compound	symmetry	theory	DOS at the Fermi level [per eV per atom]
InMg$_2$Sr	P4/nmm, no. 129	r2SCAN	0.48
Sn$_2$AuLi$_2$	I4$_1$/amd, no. 141	r2SCAN	0.27
Pt$_5$Y$_3$	Cmcm, no. 63	r2SCAN	0.35
Ir$_7$NiFe$_4$	P$\bar{3}$m1, no. 164	r2SCAN	0.91
Cu$_2$Pt$_3$Pd$_7$	P2/m, no. 10	r2SCAN	1.23
Nb4MnRu3	P4/mmm	r2SCAN	0.72
InCo$_5$	Cmmm, no. 65	r2SCAN	0.85
AgPt$_3$Pd$_{12}$	P4/mmm, no. 123	r2SCAN	1.31
In$_2$ZnCu	Amm2, no. 38	r2SCAN	0.29
AuRh$_3$Y$_4$	P4/mmm, no. 123	r2SCAN	0.51
ordered AuGa$_{0.5}$Al$_{1.5}$	P$\bar{4}$m2, no. 115	r2SCAN	0.28
MoCrTe$_4$	P1, no. 1	r²SCAN+rVV10	0.36